Computed values

formula; space group; case; functional; result
LiEu4InN2; P-6m2; -; r²SCAN; "maximum local magnetic moment 6.61 μB; net magnetization 1.70 T; magnitude of the spin polarization at the Fermi level 78 %; energy of the lowest non-ferromagnetic order relative to the ferromagnetic state 11 meV per magnetic atom"
bismuth telluride chloride; No. 186; -; r2SCAN+D4; "ρ 6.15 g/cm^3; ΔE vs. competing phases -32 meV atom⁻¹"
ReBe5; No. 216; -; r²SCAN; average volume per atom 9.0 Å3/atom
KSeH; No. 11; -; r2SCAN+rVV10; "ρ 2.65 g/cm^3; ΔE vs. competing phases -72 meV atom⁻¹; energy of cohesion 2.81 eV atom⁻¹"
(1 0 1) AcPt2Ge2 surface; No. 139; -; r²SCAN; E_surf 1.25 J/m2
Tl4OBr2; No. 12; -; r2SCAN+rVV10; ΔEf -0.73 eV atom⁻¹
Zn2SSe; P-4m2; +4.5% biaxial strain in the (001) plane; GW (G₀W₀@PBE); calculated lowest direct band-gap energy E_dir 2.347 eV
GaAl2P2Sb; No. 156; -; GW (G₀W₀@PBE); calculated bandgap 0.64 eV
LaZn3As3; No. 194; -; r²SCAN; net spin moment 0.00 Bohr magnetons per atom
Mg2CdAs2; No. 6; -; r2SCAN+rVV10; bulk modulus B0 59 GPa
potassium calcium chloride; No. 161; -; HSE06; calculated bandgap 6.78 eV
Hf2TcPd; No. 225; -; GGA-PBEsol; line resistivity at 8 nm linewidth and 300 K (square cross-section) 24.2 μΩ-cm
V4SiSb2; No. 140; -; r²SCAN; ΔEf -0.40 eV atom⁻¹
Na2AlBS4; No. 13; -; a symmetry test for piezoelectricity; "magnitude of the longitudinal piezoelectric coefficient d33 along c 0.0 pC/N; maximum electromechanical coupling coefficient k_t² 0.0 %; highest longitudinal piezoelectric charge constant 0.0 pC/N; piezoelectric coefficient e33 along the direction of its maximum 0.00 C/m2; maximum effective transverse piezoelectric coefficient e31,f 0.00 C/m2; maximum longitudinal piezoelectric voltage coefficient 0 mV m/N"
EuMgHF3; Cmc21; -; r²SCAN; average volume per atom 12.9 Å3/atom
NaTlO2; No. 166; -; HSE06; calculated bandgap 1.87 eV